Computed values

Within r²SCAN with hybrid band edges, the interface between amorphous Hf₀.₆Ti₀.₄O₂ and 1L-MoSe₂ (remark: a learned potential made the glass; this method failed its lab check) is found to have an electron injection barrier of 0.868 eV and a hole injection barrier of 2.665 eV.
WScN₃ (#11) was studied in r²SCAN, where its band gap pressure coefficient equals 12.9 meV/GPa, its calculated volume deformation potential of the band gap a_V equals -1.13 eV, its calculated logarithmic volume derivative of the minimum direct bandgap equals -1.13 eV and its bulk modulus under hydrostatic loading equals 87.8 GPa.
HoInSe2 (R-3m) was studied in r²SCAN+rVV10, where its ab-plane effective electron mass equals 0.55 m_0 and its effective electron mass in the c direction equals 2.1 m_0.
Al₂PdFe (#225) was studied in r²SCAN, where its volumetric mass density equals 6.77 g cm⁻³, its E_compound − E_competing phases equals 51 meV atom⁻¹, its crystal binding energy relative to isolated atoms equals 4.52 eV atom⁻¹ and its density of states at the Fermi level equals 0.43 per eV per atom.
Within PBEsol, CuAu (#187) is found to have a ρ_0λ within the basal plane of 7.939 10⁻¹⁶ Ω m² and a ρλ along the c-axis of 7.993 10⁻¹⁶ Ω m².
MnHfF6 (R-3) was studied in PBEsol+SOC, where its maximum atom-resolved spin moment equals 4.580 Bohr magnetons and its largest single-atom μ_orb (magnitude) equals 0.004 Bohr magnetons.
Within HSE06, WCsF₆ (#15) is found to have a calculated minimum vertical gap between the valence and conduction bands of 2.16 eV.
Within PET-OMAD-S (machine-learned potential), GaInN₂ (#156) (-3% strain applied along the [0001] axis) is found to have a minimum optical phonon frequency ω_min at the Γ point (imaginary modes negative) of 102.8 cm-1.
C₁₂H₈O₄S₄ (#20) ((001) in-plane biaxial strain of +2.4%, no out-of-plane cell relaxation) was studied in HSE06+D3(BJ), where its calculated energy band gap equals 2.52 eV.
ZnPdHfMg (#216) was studied in r²SCAN, where its ε′(633 nm) equals -3.1 and its imaginary permittivity ε″ at 633 nm equals 9.6.
PtPd₃Nb₄Ge₄ (#6) was studied in PET-OMat-S (machine-learned potential), where its B_0 equals 181 GPa.
Within r²SCAN+rVV10, a-Si0.69Al0.17Ca0.14Ox (remark: a learned potential made the glass) is found to have a Cahill–Pohl κ_min at 300 K of 1.0 W/m-K, a glass-limit thermal conductivity from Cahill's formula for T ≫ Θ_D of 1.2 W/m-K, a longitudinal acoustic velocity of 5.71 km s⁻¹ and a shear-wave velocity V_S of 3.36 km s⁻¹.
triclinic strontium pyrovanadate was studied in r²SCAN, where its band center of the strongest IR absorption equals 730 cm-1, its highest infrared intensity among the vibrational modes equals 1273 km/mol, its summed IR intensity ΣI_IR equals 7148 km/mol and its highest polar longitudinal optical phonon frequency equals 970 cm-1.
Within HSE06, B₂O₃ (boric oxide) (#19) is found to have a calculated energy band gap of 10.10 eV. In experiments on B2O3 (phase not stated), the band gap is 9.0 eV.
Ce2Te4O11Cl2 (P-1) was studied in r²SCAN, where its energy above the ground-state hull equals 0.0 meV atom⁻¹, its crystal binding energy relative to isolated atoms equals 4.56 eV atom⁻¹, its volumetric mass density equals 4.76 g cm⁻³ and its SOC-corrected formation energy equals -1.871 eV atom⁻¹.
Ga₃Co₂ (01-11) (#164) (Ga-terminated, with Co beneath) was studied in r²SCAN, where its WF equals 4.45 eV.